Simulation summary

* niobium dioxide (space group P21/c): DFT (r2SCAN) v_l 7.65 km s⁻¹, transverse elastic wave velocity v_t 3.85 km s⁻¹, Debye-averaged speed of sound 4.31 km s⁻¹, Debye characteristic temperature 565 K, amorphous limit of the lattice thermal conductivity 1.7 W/mK [expt.: NbO2 (tetragonal, I41/a): longitudinal speed of sound 7.877 km/s (298 K, Hill average from single-crystal constants, ultrasonic pulse), transverse speed of sound 4.069 km/s (298 K, Hill average from single-crystal constants, ultrasonic pulse), Debye temperature 597.1 K (298 K, from elastic constants, Hill average from single-crystal constants, ultrasonic pulse)]
* pyrochlore V2Lu2O7: r²SCAN+U v_l 6.78 km s⁻¹, transverse elastic wave velocity v_t 3.63 km s⁻¹, Debye-averaged speed of sound 4.05 km s⁻¹, Debye characteristic temperature 541 K, amorphous limit of the lattice thermal conductivity 1.6 W/mK
* In2CoTi6 (space group P-62m): DFT (r2SCAN) (remark: metallic, and in good metals electrons carry most of the heat) v_l 5.19 km s⁻¹, transverse elastic wave velocity v_t 2.57 km s⁻¹, Debye-averaged speed of sound 2.88 km s⁻¹, Debye characteristic temperature 330 K, amorphous limit of the lattice thermal conductivity 0.85 W/mK